Calculated properties

Task: estimate the HSEsol result for the thallium bismuth bromide TlBi2Br7 in P-1.
Answer: conventional cell volume 681.8 Å³ and number of atoms in the cell 20

Task: estimate the HSE06 result for TaVCu6Zn4 intermetallic in I4/mmm.
Answer: conventional cell volume 318.2 Å³ and number of formula units Z 2

Task: estimate the PBE result for Fe2S3 in R-3c.
Answer: conventional cell volume (hexagonal axes, Z = 6) 414.6 Å³ and volume per atom 13.82 Å³

Task: estimate the PET-MAD-S 1.6 (machine-learned potential) result for In5AlP2As4 in Pm.
Answer: unit cell volume (Z = 1) 317.9 Å³

Q: What does r²SCAN give for ZrVIr intermetallic in Imma?
A: The unit cell volume (Z = 4) is 196.9 Å³ and the volume per atom is 16.41 Å³.

Q: What does r²SCAN give for the nickel palladium aluminum silicide Ni13Pd2Al4Si in P4/m?
A: The cell volume V (20 atoms) is 227.0 Å³.

Q: What does MACE-MPA-0 (machine-learned potential) give for Y2O2ClBr in P4mm (remark: doubtful: it relaxed to a cell whose proportions differ from the given one's by over 8%)?
A: The unit-cell volume is 125.0 Å³ and the number of formula units Z is 1.

Q: What does r²SCAN+rVV10 give for AgAt in Fm-3m?
A: The volume of the unit cell (8 atoms) is 240.8 Å³.

Task: estimate the PBEsol result for Y6As2P3Bi in C2.
Answer: unit cell volume 573.2 Å³ and number of formula units Z 2

Task: estimate the r²SCAN+U result for the aluminum molybdenum oxide Al2MoO6 in P42/mnm.
Answer: cell volume (Z = 2) 172.6 Å³

Task: estimate the r²SCAN+rVV10 result for the iron zirconium ruthenium telluride FeZr3Ru2Te3 in Imm2.
Answer: volume of the conventional unit cell 357.5 Å³ and number of atoms in the cell 18

Task: estimate the r²SCAN+rVV10 result for C8H24FeN2Se10Sn4 in I-4.
Answer: unit cell volume (Z = 2) 1479 Å³

Task: estimate the PET-MAD-S 1.6 (machine-learned potential) result for In3Ga2P5 in Imm2.
Answer: volume of the unit cell 468.0 Å³ and number of formula units Z 2

Task: estimate the LDA+U result for NaAuClI in Pmm2.
Answer: cell volume V 99.71 Å³, number of atoms in the cell 4 and volume per atom 24.93 Å³

Task: estimate the PBE result for HfZrGe2O8 in C2/m.
Answer: unit cell volume (24 atoms) 272.8 Å³

Q: What does PET-OMat-S+D3(BJ) (machine-learned potential) give for ScAlN2 in P3m1?
A: The unit cell volume is 49.20 Å³ and the number of formula units Z is 1.

Q: What does LDA give for ZrW2Se8 in P-3m1?
A: The unit cell volume (11 atoms) is 295.2 Å³ and the volume per atom is 26.84 Å³.

Q: What does PBEsol give for rutile SnO2?
A: The cell volume (Z = 2) is 76.50 Å³.

Task: estimate the MACE-MPA-0 (machine-learned potential) result for ZnPt intermetallic in Pm-3m.
Answer: cell volume V (Z = 1) 29.11 Å³

Task: estimate the r²SCAN result for the yttrium gold oxide YAu3O6 in Pmmn.
Answer: volume of the conventional unit cell 282.6 Å³ and number of formula units Z 2

Q: What does r²SCANh give for Dy3SbO3 in C2/m?
A: The unit cell volume (28 atoms) is 513.2 Å³ and the volume per atom is 18.33 Å³.

Q: What does PBEsol give for Ti2Fe2Ir2SnAl in P-4m2?
A: The volume of the unit cell is 110.7 Å³, the number of atoms in the cell is 8 and the volume per atom is 13.84 Å³.

Task: estimate the optB86b-vdW result for V4CrNi in P4/mmm.
Answer: cell volume (Z = 1) 74.23 Å³ and volume per atom 12.37 Å³

Task: estimate the rev-vdW-DF2 result for the calcium lanthanum nitride Ca2LaN2 in C2/m.
Answer: unit cell volume 218.6 Å³ and number of atoms in the cell 10

Task: estimate the r²SCAN result for O1-CoO2 in P-3m1.
Answer: unit cell volume 30.66 Å³ and number of atoms in the cell 3

Q: What does PBEsol give for AuAg intermetallic in P-6m2?
A: The cell volume is 33.63 Å³ and the number of atoms in the cell is 2.

Q: What does HSE06 give for the aluminum sulfide AlS in I4/mmm?
A: The unit-cell volume (Z = 4) is 137.8 Å³.

Q: What does r²SCAN+rVV10 give for the potassium yttrium indium sulfide K3Y2InS6 in C2/m?
A: The unit cell volume (Z = 2) is 598.8 Å³ and the volume per atom is 24.95 Å³.

Task: estimate the PBEsol, at 300 K with vibrations, on the crystal relaxed again in that result for rhombohedral B4C in R-3m.
Answer: cell volume (hexagonal axes, Z = 9) 333.9 Å³

Q: What does r²SCAN+rVV10 give for La2GeTe in Pmmn?
A: The unit-cell volume is 260.4 Å³ and the number of atoms in the cell is 8.

Task: estimate the r²SCAN+rVV10 result for Ag3TeI in Cc.
Answer: unit cell volume (Z = 4) 527.2 Å³ and volume per atom 26.36 Å³

Task: estimate the r²SCAN+rVV10 result for the palladium platinum cobalt oxide PdPt2Co3O6 in C2/m.
Answer: unit-cell volume 244.5 Å³ and number of atoms in the cell 24